DFT results

InMgCa3 in Cmcm
functional: r2SCAN meta-GGA
E_hull: 47 meV atom⁻¹
cohesive energy of the solid: 2.37 eV per atom
electronic DOS g(EF): 0.58 per eV per atom
γ_band: 6.90 mJ/(mol K²)
density ρ: 2.70 g cm⁻³

La5CO4 in I4/m
functional: r2SCAN meta-GGA
E_hull: 3 meV atom⁻¹
cohesive energy of the solid: 6.40 eV per atom
electronic DOS g(EF): 0.36 per eV per atom
γ_band: 8.4 mJ/(mol K²)
density ρ: 7.17 g cm⁻³

Al4Rh5Cr in P4/mmm
functional: r2SCAN meta-GGA
E_hull: 10 meV atom⁻¹
cohesive energy of the solid: 5.46 eV per atom
electronic DOS g(EF): 0.49 per eV per atom
γ_band: 11.5 mJ/(mol K²)
density ρ: 8.38 g cm⁻³

Ga5Zn2Ag5 in C2/m
functional: r2SCAN meta-GGA
E_hull: 79 meV atom⁻¹
cohesive energy of the solid: 2.57 eV per atom
electronic DOS g(EF): 0.27 per eV per atom
γ_band: 7.6 mJ/(mol K²)
density ρ: 8.05 g cm⁻³

Ca2NiPt3Ge4 in P-4m2
functional: r2SCAN meta-GGA
E_hull: 19 meV atom⁻¹
cohesive energy of the solid: 4.89 eV per atom
electronic DOS g(EF): 0.46 per eV per atom
γ_band: 10.8 mJ/(mol K²)
density ρ: 9.23 g cm⁻³
heat of formation with spin-orbit effects included: -0.744 eV per atom

YMgAu2 in P4/mmm
functional: r2SCAN meta-GGA
E_hull: 64 meV atom⁻¹
cohesive energy of the solid: 3.92 eV per atom
electronic DOS g(EF): 0.44 per eV per atom
γ_band: 4.16 mJ/(mol K²)
density ρ: 10.33 g cm⁻³
heat of formation with spin-orbit effects included: -0.773 eV per atom

CuPd3Nb2 in P4/mmm
functional: r2SCAN meta-GGA
E_hull: 69 meV atom⁻¹
cohesive energy of the solid: 5.11 eV per atom
electronic DOS g(EF): 0.74 per eV per atom
γ_band: 10.50 mJ/(mol K²)
density ρ: 10.37 g cm⁻³

Ga4Mg4Ba3 in Immm
functional: r2SCAN meta-GGA
E_hull: 59 meV atom⁻¹
cohesive energy of the solid: 2.53 eV per atom
electronic DOS g(EF): 0.58 per eV per atom
γ_band: 15.0 mJ/(mol K²)
density ρ: 4.02 g cm⁻³

ZnFeSc2C in P4/mmm
functional: r2SCAN meta-GGA
E_hull: 45 meV atom⁻¹
cohesive energy of the solid: 4.79 eV per atom
electronic DOS g(EF): 0.56 per eV per atom
γ_band: 6.60 mJ/(mol K²)
density ρ: 4.84 g cm⁻³

ordered Ta2.5Nb0.5Mn2 in P4/mmm
functional: r2SCAN meta-GGA
E_hull: 35 meV atom⁻¹
cohesive energy of the solid: 5.98 eV per atom
electronic DOS g(EF): 0.39 per eV per atom
γ_band: 4.60 mJ/(mol K²)
density ρ: 13.53 g cm⁻³
heat of formation with spin-orbit effects included: -0.084 eV per atom

ScYTeS in R3m
functional: r2SCAN meta-GGA
E_hull: 61 meV atom⁻¹
cohesive energy of the solid: 5.13 eV per atom
electronic DOS g(EF): 0.12 per eV per atom
γ_band: 1.16 mJ/(mol K²)
density ρ: 5.28 g cm⁻³
heat of formation with spin-orbit effects included: -1.787 eV per atom

VTa2Se4S2 in R3m
functional: r2SCAN+rVV10
E_hull: 99 meV atom⁻¹
cohesive energy of the solid: 5.22 eV per atom
electronic DOS g(EF): 0.34 per eV per atom
γ_band: 7.11 mJ/(mol K²)
density ρ: 7.02 g cm⁻³
heat of formation with spin-orbit effects included: -0.938 eV per atom

In4AgRh3 in R-3m
functional: r2SCAN meta-GGA
E_hull: 79 meV atom⁻¹
cohesive energy of the solid: 3.95 eV per atom
electronic DOS g(EF): 0.32 per eV per atom
γ_band: 5.92 mJ/(mol K²)
density ρ: 10.6 g cm⁻³

Bi4Ca2Sb in I4/mmm
functional: r2SCAN+rVV10
E_hull: 129 meV atom⁻¹
cohesive energy of the solid: 2.95 eV per atom
electronic DOS g(EF): 0.48 per eV per atom
γ_band: 7.91 mJ/(mol K²)
density ρ: 7.75 g cm⁻³
heat of formation with spin-orbit effects included: -0.454 eV per atom

Sn5Ag4Ba2 in Immm
functional: r2SCAN meta-GGA
E_hull: 117 meV atom⁻¹
cohesive energy of the solid: 3.18 eV per atom
electronic DOS g(EF): 0.42 per eV per atom
γ_band: 10.8 mJ/(mol K²)
density ρ: 7.25 g cm⁻³
heat of formation with spin-orbit effects included: -0.280 eV per atom

Pd5Se in C2/m
functional: r2SCAN meta-GGA
E_hull: 48 meV atom⁻¹
cohesive energy of the solid: 3.93 eV per atom
electronic DOS g(EF): 0.80 per eV per atom
γ_band: 11.34 mJ/(mol K²)
density ρ: 11 g cm⁻³

Au2Pd5Mn in I4/mmm
functional: r2SCAN meta-GGA
E_hull: 7 meV atom⁻¹
cohesive energy of the solid: 4.06 eV per atom
electronic DOS g(EF): 0.58 per eV per atom
γ_band: 10.88 mJ/(mol K²)
density ρ: 13.1 g cm⁻³
heat of formation with spin-orbit effects included: -0.249 eV per atom

RhNi4Ca2Ge3 in P-4m2
functional: r2SCAN meta-GGA
E_hull: 89 meV atom⁻¹
cohesive energy of the solid: 4.44 eV per atom
electronic DOS g(EF): 0.80 per eV per atom
γ_band: 18.9 mJ/(mol K²)
density ρ: 6.62 g cm⁻³

SnNiSr in P4/nmm
functional: r2SCAN meta-GGA
E_hull: 90 meV atom⁻¹
cohesive energy of the solid: 3.68 eV per atom
electronic DOS g(EF): 0.83 per eV per atom
γ_band: 5.88 mJ/(mol K²)
density ρ: 5.85 g cm⁻³
heat of formation with spin-orbit effects included: -0.441 eV per atom

Pd2CaBa2 in Immm
functional: r2SCAN meta-GGA
E_hull: 73 meV atom⁻¹
cohesive energy of the solid: 3.35 eV per atom
electronic DOS g(EF): 0.57 per eV per atom
γ_band: 6.65 mJ/(mol K²)
density ρ: 5.36 g cm⁻³

AuCu2La2 in C2/m
functional: r2SCAN meta-GGA
E_hull: 64 meV atom⁻¹
cohesive energy of the solid: 4.23 eV per atom
electronic DOS g(EF): 0.75 per eV per atom
γ_band: 8.80 mJ/(mol K²)
density ρ: 8.40 g cm⁻³
heat of formation with spin-orbit effects included: -0.428 eV per atom

RuMnV in I4mm
functional: r2SCAN meta-GGA
E_hull: 23 meV atom⁻¹
cohesive energy of the solid: 4.99 eV per atom
electronic DOS g(EF): 0.96 per eV per atom
γ_band: 6.78 mJ/(mol K²)
density ρ: 8.37 g cm⁻³

NbZrTe4 in C2/m
functional: r2SCAN+rVV10
E_hull: 47 meV atom⁻¹
cohesive energy of the solid: 4.55 eV per atom
electronic DOS g(EF): 0.54 per eV per atom
γ_band: 7.56 mJ/(mol K²)
density ρ: 6.68 g cm⁻³
heat of formation with spin-orbit effects included: -0.751 eV per atom

PtNi6Y12 in Im-3
functional: r2SCAN meta-GGA
E_hull: 55 meV atom⁻¹
cohesive energy of the solid: 4.72 eV per atom
electronic DOS g(EF): 0.94 per eV per atom
γ_band: 42.2 mJ/(mol K²)
density ρ: 6.06 g cm⁻³
heat of formation with spin-orbit effects included: -0.346 eV per atom